With r²SCAN, we obtain for scandium(III) selenide (Sc2Se3) (space group Fddd, No. 70) an equilibrium volume at room temperature of 24.54 A^3/atom, a mass density at room temperature of 4.42 g/cc, a static-lattice bulk modulus of 52 GPa, a B(0 K) of 51 GPa, a B(300 K) of 49 GPa and a constant-pressure heat capacity at room temperature of 119.0 J/(mol K). In the lab, it shows a density of 4.55 g/cm³ (Sc2S3 type, orthorhombic, 298 K).
With r²SCAN, we obtain for CuMoHf (space group P4/nmm, No. 129) a ΔE_hull of 17 meV atom⁻¹, an energy of cohesion of 5.45 eV atom⁻¹, a density of states at the Fermi level of 0.42 per eV per atom, a γ_bare of 3.00 mJ/(mol K²), a density ρ of 11.61 g/cc and a formation enthalpy with spin-orbit coupling of -0.160 eV atom⁻¹.
With r²SCAN, we obtain for InPtTe (space group Pca21, No. 29) a ΔE_hull of 110 meV atom⁻¹, an energy of cohesion of 3.89 eV atom⁻¹, a density of states at the Fermi level of 0.58 per eV per atom, a γ_bare of 4.14 mJ/(mol K²), a density ρ of 10.28 g/cc and a formation enthalpy with spin-orbit coupling of -0.415 eV atom⁻¹.
With r²SCAN, we obtain for Ta4CN3 (space group Pm-3m, No. 221) a ΔE_hull of 284 meV atom⁻¹, an energy of cohesion of 7.63 eV atom⁻¹, a density of states at the Fermi level of 0.39 per eV per atom, a γ_bare of 7.36 mJ/(mol K²), a density ρ of 15.04 g/cc and a formation enthalpy with spin-orbit coupling of -0.896 eV atom⁻¹.
With PBEsol+DMFT, we obtain for Y2RuFeZn (space group Imm2) a Sommerfeld coefficient of 44.985 mJ/(mol K²).
With r²SCAN, we obtain for AmAg5Ba2S6 (space group C2/m, No. 12) a ΔE_hull of 0.0 meV atom⁻¹, an energy of cohesion of 3.91 eV atom⁻¹, a density of states at the Fermi level of 0.15 per eV per atom, a γ_bare of 4.9 mJ/(mol K²), a density ρ of 6.29 g/cc and a formation enthalpy with spin-orbit coupling of -1.175 eV atom⁻¹.
Calculations on GaAlCo6 (space group P4/nmm, No. 129) ((2,2) superlattice) with PBEsol+DMFT yield a Sommerfeld coefficient of 107.20 mJ/(mol K²).
Calculations on Sc5NiIn2 (space group Pbam) with r²SCAN yield a ΔE_hull of 75 meV atom⁻¹, an energy of cohesion of 4.10 eV atom⁻¹, a density of states at the Fermi level of 0.71 per eV per atom, a γ_bare of 13.36 mJ/(mol K²) and a density ρ of 4.96 g/cc.